PBE run on rhombohedral NiFe [R3̄m, #166] finished: unit cell volume (hexagonal axes) = 67.96 Å³, number of atoms in the cell = 6
SevenNet-l3i5 (machine-learned potential) run on KRbCu2ZrTe4 [P2] finished: unit cell volume (Z = 1) = 293.5 Å³
PET-MAD-S 1.6+D3(BJ) (machine-learned potential) run on SnSe2 [I-42d] (remark: doubtful: it relaxed to a cell whose proportions differ from the given one's by over 8%) finished: unit cell volume (12 atoms) = 359.9 Å³, volume per atom = 29.99 Å³
HSE06 run on monoclinic K₂LaYO₄ [P2/m, #10] finished: unit cell volume (8 atoms) = 138.4 Å³
EAM (force field) run on orthorhombic TiWNi₂Al₄ [Pmm2, #25] (remark: doubtful: it relaxed to a cell whose proportions differ from the given one's by over 8%) finished: unit cell volume = 127.3 Å³, number of formula units Z = 1
r²SCAN run on ZrTi2AlIn2 [I4/mmm] finished: unit cell volume = 456.5 Å³, number of atoms in the cell = 24
rVV10 run on trigonal ordered Ti₀.₂₅Zr₀.₇₅S₀.₂₅Se₁.₇₅ [P3m1, #156] finished: unit cell volume (12 atoms) = 297.6 Å³
optB88-vdW run on Ga2Sb4N3As3 [Pmm2] finished: unit cell volume (12 atoms) = 248.4 Å³
r²SCAN+rVV10 run on tetragonal ZrBi [P4/nmm, #129] finished: unit cell volume (4 atoms) = 101.5 Å³
r²SCAN run on Lu2SiGeO7 [Cm] finished: unit cell volume (Z = 2) = 289.0 Å³
r²SCAN run on YCrC2 [P63/mmc] finished: unit cell volume = 96.00 Å³, number of atoms in the cell = 8, volume per atom = 12.00 Å³
PBEsol run on monoclinic SrCa₅Se₆ [C2/m, #12] finished: unit cell volume = 624.3 Å³, number of formula units Z = 2
PBE run on orthorhombic Nb₄TaC₃N₂ [Amm2, #38] finished: unit cell volume (Z = 2) = 225.4 Å³, volume per atom = 11.27 Å³
r²SCAN run on tetragonal Zn₄PdO₅ [P4₂/mmc, #131] finished: unit cell volume = 239.4 Å³, number of formula units Z = 2
r²SCAN run on rhombohedral SrTiF₆ [R3̄m, #166] finished: unit cell volume (hexagonal axes, 24 atoms) = 309.9 Å³, volume per atom = 12.91 Å³
r²SCAN run on Mg6Pd8ZnCd [Cmmm] finished: unit cell volume = 498.8 Å³, number of formula units Z = 2
r²SCAN+rVV10 run on monoclinic Rb₂TbBiSe₄ [P2/m, #10] finished: unit cell volume (Z = 1) = 247.8 Å³
vdW-DF-cx run on cubic ScPdP [F4̄3m, #216] finished: unit cell volume (12 atoms) = 211.5 Å³
PBEsol run on cubic NiSn₂ [Fm3̄m, #225] finished: unit cell volume (12 atoms) = 238.6 Å³
r²SCAN run on tetragonal AgPd₄O₅ [P4₂/m, #84] finished: unit cell volume = 259.0 Å³, number of formula units Z = 2
HSE06 run on TaTi3Mo2Pt2 [I4mm] finished: unit cell volume = 252.5 Å³, number of formula units Z = 2
r²SCAN run on hexagonal TiHf₄AlC₂ [P6̄m2, #187] finished: unit cell volume = 133.4 Å³, number of atoms in the cell = 8, volume per atom = 16.68 Å³
r²SCAN run on orthorhombic Nb₂VCr [Cmmm, #65] finished: unit cell volume = 121.5 Å³, number of formula units Z = 2
LDA run on Ba2GeO4 [I4/mmm] finished: unit cell volume (14 atoms) = 198.3 Å³